We ran DFT (r2SCAN) on AlGaNSb (Pmc21) and found that its unit cell volume (8 atoms) is 147.2 Å³. We ran DFT (r2SCAN) on Ga3AsS3 (Pmn21) and found that its unit cell volume (14 atoms) is 314.0 Å³. When IrTi (Pnma) is calculated with SOGGA11 (remark: doubtful: it relaxed to a cell whose proportions differ from the given one's by over 8%), the unit cell volume (Z = 4) is 127.4 Å³. When BrCu4Ge2HI4 (P-3m1) is calculated with HSEsol, the unit cell volume (Z = 2) is 623.3 Å³ and the volume per atom is 25.97 Å³. When S5SeZn6 (P-62m) is calculated with hybrid DFT (HSE06), the unit cell volume is 203.9 Å³, the number of atoms in the cell is 12 and the volume per atom is 16.99 Å³. We ran rVV10 on SnMgTiTe4 (R3m) and found that its unit cell volume (hexagonal axes) is 640.5 Å³, its number of atoms in the cell is 21 and its volume per atom is 30.50 Å³. We ran DFT (PBE) on HfN6Ta3 (C2/m) and found that its unit cell volume is 251.8 Å³ and its number of formula units Z is 2. We ran r2SCAN+rVV10 on BiGeTe3 (P-31m) and found that its unit cell volume is 340.4 Å³ and its number of atoms in the cell is 10.